DFT results

Formula  Symmetry  Case  Method  Remark  Result
orthorhombic ScCu6Zn6  Immm, No. 71  -  r2SCAN  -  average volume per atom 13.5 A^3/atom
HoN (100) (Fm-3m)/Cu3NbSe4 (100) (P-43m) interface  -  -  r2SCAN+rVV10 with HSE06 band edges  4f levels left out  VBO (film − the substrate) 0.576 eV; CBO (film − the substrate) -0.743 eV
hexagonal yttrium trialuminide (YAl3)  P63/mmc, No. 194  -  r2SCAN  -  plasma frequency 4.47 eV; rms Fermi velocity ⟨v_F²⟩^(1/2) 7.72 ×10⁵ m/s; ρλ 20.4 ×10⁻¹⁶ Ω m²; minimum plasma frequency 4.20 eV; plasma frequency along the direction where it is highest 4.97 eV; ρλ along the most favorable axis 18.0 ×10⁻¹⁶ Ω m²
trigonal BaBiSbO6  P-31c, No. 163  at T = 300 K  r2SCAN  -  κ_L ∥ a (within one 100 nm grain) 4.3 W m-1 K-1; b-axis κ_ph within one 100 nm crystallite 4.3 W m-1 K-1; κ_L ∥ c (within one 100 nm grain) 2.0 W m-1 K-1
rhombohedral InSbTe2  R-3m, No. 166  -  r2SCAN+rVV10  -  crystal density 6.52 g/cm3; cohesive energy per atom 2.81 eV per atom; DOS at E_F 0.053 per eV per atom
LaPd12B6  Cmc21  -  r2SCAN  -  modulus of rigidity (G) 52 GPa; Young's modulus 140 GPa
rhombohedral Sb2Se2S  R3m, No. 160  -  r2SCAN+rVV10 shifted to the HSE06 gap  -  n_∞ 4.62; ε_∞ 21.4; n(589 nm) 5.72; optical birefringence (λ → ∞) 0.340; birefringence at a wavelength of 589 nm 1.129; direct absorption onset at α = 1 μm⁻¹ 0.92 eV
CaMn2P2  I4/mmm  (103) surface, ending in Mn over P, from the bulk band edges  r2SCAN  -  surface electron affinity 3.44 eV